DFT results

compound, space group, case, theory, remark, result
TaVO4, Cmmm, -, r2SCAN+U shifted to the HSE06 gap, -, calculated offset of the absorption onset above the band gap 0.72 eV; threshold energy for direct absorption of 10 per micrometer 3.03 eV; coefficient of direct absorption for 589 nm light 0.00 per μm; ideal PCE at 0.5 μm absorber thickness (direct transitions only) 3.9 %
cubic RuAl(100) on cubic GaN(100), -, -, r2SCAN+rVV10, this method failed a lab check: work of separation, interfacial work of separation 5.16 J m⁻²
CoB2O4, C2/c, at a temperature of 600 K, r2SCAN+U, -, κ-weighted median phonon group velocity for transport along the most conductive direction 3.4 km/s; median lifetime of heat-carrying phonons along the direction of highest thermal conductivity 1.3 ps
Be11PtSe12, Pmna, -, r2SCANh, -, magnetic moment per atom 0.00 μB/atom
Ru5PdAl6, Immm, -, r²SCAN, -, Ru 4d partial density of states at the Fermi level per eV per Ru atom 1.17; Pd 4d partial density of states at the Fermi level per eV per Pd atom 0.21; Al 3p partial density of states at the Fermi level per eV per Al atom 0.14
InSe(0001) [P-6m2] on cubic BeS(111)B, -, -, r2SCAN+rVV10, -, interfacial work of separation 0.354 J m⁻²; shortest film–substrate distance 2.38 Å; interface dipole (ID) -1.17 eV
YSn3S6, P21/m, -, r²SCAN, -, C11 80.9 GPa; C12 29.7 GPa; C13 17.2 GPa; C22 106 GPa; C23 24.4 GPa; C33 40.2 GPa
Mo3RuCN3, Pm, -, AM05, -, calculated energy gap 0.00 eV
LaNi2AsN, Cmcm, -, r²SCAN, -, C11 246 GPa; C12 97.3 GPa; C13 121 GPa; C22 251 GPa; C23 74.0 GPa; C33 256 GPa
Ba2SmInSe5, Cmc21, -, r2SCAN+rVV10, -, mean Bader effective charge Q_B of Ba 1.46 e; mean Bader effective charge Q_B of Sm 1.86 e; mean Bader effective charge Q_B of In 1.09 e; mean Bader effective charge Q_B of Se -1.17 e
SrSn5Cl12, C2/m, -, r2SCAN+rVV10, -, minimum Sn–Cl interatomic distance 2.85 Å; minimum Sr–Cl interatomic distance 2.89 Å
β′-TaRu(101) on C15 YPt2(110), -, -, r2SCAN+rVV10, -, interfacial work of separation 3.84 J m⁻²; shortest film–substrate distance 2.47 Å; contact potential across the interface 0.19 eV